[harmonic phonons (r²SCAN+U, with PBEsol+U's Born charges)] TaFeO₄ (space group I4₁md): high-to-low edge ratio of the lowest vibrational band gap in r2SCAN with a Hubbard U correction (1 if no gap exists) = 1.03, phonon zero-point energy EZP from r2SCAN with a Hubbard U correction = 67.9 meV per atom, r2SCAN+U vibrational entropy S_vib at 298 K = 112.8 J/(mol K), phonon heat capacity at 298 K in the harmonic approximation (r2SCAN+U) = 113.4 J/(mol K)
[harmonic phonons (r²SCAN+U, with PBEsol+U's Born charges)] Ti₂CoO₅ (space group Cmcm): high-to-low edge ratio of the lowest vibrational band gap in r2SCAN with a Hubbard U correction (1 if no gap exists) = 1, phonon zero-point energy EZP from r2SCAN with a Hubbard U correction = 70.1 meV per atom, r2SCAN+U vibrational entropy S_vib at 298 K = 140.0 J/(mol K), phonon heat capacity at 298 K in the harmonic approximation (r2SCAN+U) = 149.6 J/(mol K)
[harmonic phonons (r²SCAN+U, with PBEsol+U's Born charges)] NaVSO₄F₂ (space group P2₁/c): high-to-low edge ratio of the lowest vibrational band gap in r2SCAN with a Hubbard U correction (1 if no gap exists) = 1.03, phonon zero-point energy EZP from r2SCAN with a Hubbard U correction = 78.2 meV per atom, r2SCAN+U vibrational entropy S_vib at 298 K = 186.3 J/(mol K), phonon heat capacity at 298 K in the harmonic approximation (r2SCAN+U) = 160.2 J/(mol K)
[harmonic phonons (r²SCAN+U, with PBEsol+U's Born charges)] alpha-FeF₃: high-to-low edge ratio of the lowest vibrational band gap in r2SCAN with a Hubbard U correction (1 if no gap exists) = 1.13, phonon zero-point energy EZP from r2SCAN with a Hubbard U correction = 54.7 meV per atom, r2SCAN+U vibrational entropy S_vib at 298 K = 90.4 J/(mol K), phonon heat capacity at 298 K in the harmonic approximation (r2SCAN+U) = 82.4 J/(mol K); vs experimental value: standard entropy 98.4 J/(mol K) (298 K), heat capacity 91 J/(mol K) (D0_12, 298 K)
[harmonic phonons (r²SCAN+U, with PBEsol+U's Born charges)] NaCuSO₄F (space group C2/c), element: Na: high-to-low edge ratio of the lowest vibrational band gap in r2SCAN with a Hubbard U correction (1 if no gap exists) = 1.09, phonon zero-point energy EZP from r2SCAN with a Hubbard U correction = 78.8 meV per atom, r2SCAN+U vibrational entropy S_vib at 298 K = 168.8 J/(mol K), phonon heat capacity at 298 K in the harmonic approximation (r2SCAN+U) = 141.6 J/(mol K), average vibrational frequency of Na atoms (r2SCAN+U) = 152 1/cm, r2SCAN+U mean force constant of Na = 44 N/m
[harmonic phonons (r²SCAN+U, with PBEsol+U's Born charges)] V₂CaO₄ (space group C222₁): high-to-low edge ratio of the lowest vibrational band gap in r2SCAN with a Hubbard U correction (1 if no gap exists) = 1, phonon zero-point energy EZP from r2SCAN with a Hubbard U correction = 68.3 meV per atom, r2SCAN+U vibrational entropy S_vib at 298 K = 113.4 J/(mol K), phonon heat capacity at 298 K in the harmonic approximation (r2SCAN+U) = 133.0 J/(mol K)
[r²SCAN+U, harmonic] CuBe2CoO4 (space group P-3m1): high-to-low edge ratio of the lowest vibrational band gap in r2SCAN with a Hubbard U correction (1 if no gap exists) = 1, phonon zero-point energy EZP from r2SCAN with a Hubbard U correction = 94.8 meV per atom, r2SCAN+U vibrational entropy S_vib at 298 K = 93.6 J/(mol K)
[harmonic phonons (r²SCAN+U, with PBEsol+U's Born charges)] V₃BaO₈ (space group P2₁/m): high-to-low edge ratio of the lowest vibrational band gap in r2SCAN with a Hubbard U correction (1 if no gap exists) = 1.04, phonon zero-point energy EZP from r2SCAN with a Hubbard U correction = 71.4 meV per atom, r2SCAN+U vibrational entropy S_vib at 298 K = 258 J/(mol K), phonon heat capacity at 298 K in the harmonic approximation (r2SCAN+U) = 222 J/(mol K)
[harmonic phonons (r²SCAN+U, with PBEsol+U's Born charges)] CrGaO₃ (space group C2/c), element: Ga: high-to-low edge ratio of the lowest vibrational band gap in r2SCAN with a Hubbard U correction (1 if no gap exists) = 1, phonon zero-point energy EZP from r2SCAN with a Hubbard U correction = 77.0 meV per atom, r2SCAN+U vibrational entropy S_vib at 298 K = 77.0 J/(mol K), phonon heat capacity at 298 K in the harmonic approximation (r2SCAN+U) = 88.5 J/(mol K), average vibrational frequency of Ga atoms (r2SCAN+U) = 253 1/cm, r2SCAN+U mean force constant of Ga = 361 N/m
[harmonic phonons (r²SCAN+U, with PBEsol+U's Born charges)] Nd8BiCr7O24 (space group P-1): high-to-low edge ratio of the lowest vibrational band gap in r2SCAN with a Hubbard U correction (1 if no gap exists) = 1.02, phonon zero-point energy EZP from r2SCAN with a Hubbard U correction = 61.5 meV per atom, r2SCAN+U vibrational entropy S_vib at 298 K = 816 J/(mol K), phonon heat capacity at 298 K in the harmonic approximation (r2SCAN+U) = 788 J/(mol K)
[harmonic phonons (r²SCAN+U, with PBEsol+U's Born charges)] NiO (space group Fm-3m): high-to-low edge ratio of the lowest vibrational band gap in r2SCAN with a Hubbard U correction (1 if no gap exists) = 1.03, phonon zero-point energy EZP from r2SCAN with a Hubbard U correction = 60.5 meV per atom, r2SCAN+U vibrational entropy S_vib at 298 K = 37.0 J/(mol K), phonon heat capacity at 298 K in the harmonic approximation (r2SCAN+U) = 40.2 J/(mol K), r2SCAN+U lattice heat capacity per unit volume at 298 K in the harmonic approximation = 3.65 MJ/(m³·K); vs experimental value: standard entropy 38 J/(mol K) (cubic, 298 K), heat capacity 44.3 J/(mol K) (298 K)